Computed values

indium bismuthide in P4/nmm, tetragonal, conduction electrons by HSE06 + spin-orbit coupling → thermopower S with 1e+18 carriers/cm³ at 900 K 43 uV/K, thermopower S with 1e+19 carriers/cm³ at 900 K 42 uV/K, thermopower S with 1e+20 carriers/cm³ at 900 K 31 uV/K, thermopower S with 1e+21 carriers/cm³ at 900 K -66 uV/K
ScOI in C2/m, at 600 K by r2SCAN+rVV10 → LTC along the b-axis 3.3 W/mK
beryllium indium selenide (BeIn₂Se₄) in I4̄, tetragonal by r2SCAN+rVV10 → m* of holes parallel to the (001) plane 0.60 m0, effective hole mass along the crystallographic c axis 0.82 m0
Ni3Cu3Te in C2/m by r²SCAN (remark: the magnetic order is undecided) → maximum local magnetic moment 0.23 μ_B, J_s 0.05 T, magnitude of the spin polarisation P at the Fermi energy 23 %, lowest energy among non-FM spin configurations, referenced to FM 0.0 meV per magnetic atom
yttrium nickel aluminum silicide (YNiAl₄Si₂) in R3̄m, rhombohedral by PET-OMat-S (machine-learned potential) → bulk elastic modulus 82 GPa
hafnium zirconium oxide (Hf₃ZrO₈) in P1, triclinic, Al_Hf defect, at (0, 0, 0), Wyckoff 1a by HSE → ε(−/+) − E_v 1.24 eV, E_c − ε(−/+) 4.54 eV
Ru-Rh-Pd compound RuRh₂Pd in P4/mmm, tetragonal by MACE-MPA-0 (machine-learned potential) → wavenumber of the lowest-lying optical phonon at the Brillouin zone centre (negative if imaginary) 107.9 cm^-1
Ba₃InSe₄Br in I4/mcm, tetragonal by r2SCAN+rVV10 shifted to the HSE06 gap → refractive index n (λ → ∞) 2.30, ion-clamped dielectric constant 5.30, refractive index n (λ = 589 nm) 2.42, double refraction at long wavelengths 0.052, birefringence (λ = 589 nm) 0.070, V_d 14